First-principles data

Zr$_2$La$_2$O$_7$ (Fd$\bar{3}$m) was studied in r2SCAN meta-GGA, where its average linear thermal expansion coefficient at 1000 K equals 11.1 ppm/°C and its average linear thermal expansion coefficient at 1300 K equals 11.2 ppm/°C.
Ga$_6$Co$_4$TiSc (Amm2) was studied in SCAN+rVV10 (remark: doubtful: the average over energy may be far from the value at the Fermi level itself, and can even change the other way), where its density of states within about 0.4 eV of the Fermi energy equals 0.562 states/eV per atom.
Within r2SCAN meta-GGA, the SnSr$_2$ (001) surface (Pnma) (Sr-terminated, with Sn beneath, from the bulk band edges) is found to have a CBM depth below vacuum of 2.02 eV.
Within r²SCAN+rVV10, RbGaAl2Br8 (R-3) is found to have an average Bader charge of Rb of 0.88 e, an average Bader charge of Ga of 0.72 e, an average Bader charge of Al of 2.36 e and an average Bader charge of Br of -0.79 e.
Within HSE06 hybrid DFT, a Na$_{\mathrm{In}}$ center (11-fold site) in In$_3$Ni$_2$ (P$\bar{3}$m1) (1 of 27 replaced) is found to have a density of states within about 0.4 eV of the Fermi energy of 0.263 states/eV per atom.
ordered K$_{1.75}$Li$_{0.25}$Pb$_2$O$_3$ (R3) was studied in r2SCAN meta-GGA, where its theoretical E$_{gap}$ equals 1.98 eV.
Au$_5$Rh (Cm) was studied in r2SCAN meta-GGA, where its average Bader charge of Rh equals 0.16 e and its average Bader charge of Au equals -0.03 e.
Within r2SCAN meta-GGA, Ti2NbB4 (Imm2) is found to have an elastic shear modulus of 224 GPa and a modulus of elasticity of 518 GPa.
Within r²SCAN+SOC, C$_4$H$_8$N$_2$O$_3$ (P2$_1$/c) is found to have a valence-band spin splitting of 0.00 meV, a VB spin-splitting coefficient α of 0.00 eV Å, a conduction-band spin splitting of 0.00 meV and a k-linear conduction-band spin-splitting coefficient of 0.00 eV Å.
C$_{11}$H$_{11}$Cl$_2$N$_3$O$_3$ (P$\bar{1}$) was studied in r²SCAN+rVV10, where its valence-band hole effective mass at an angle of 5° to a equals 1.1 mₑ and its hole mass m$_h$ at 2° off the b-axis equals 12 mₑ.
Pt$_2$GeO$_6$ (Pnnm) was studied in r2SCAN meta-GGA, where its crystallographic density D$_x$ equals 9.75 g/cm³ and its E$_{coh}$ equals 4.56 eV per atom.
AlZrPd$_2$ (R$\bar{3}$m) was studied in r2SCAN meta-GGA, where its mean atoms-in-molecules (AIM) basin volume for Pd equals 21.7 Å³, its mean atoms-in-molecules (AIM) basin volume for Zr equals 13.1 Å³ and its mean atoms-in-molecules (AIM) basin volume for Al equals 10.0 Å³.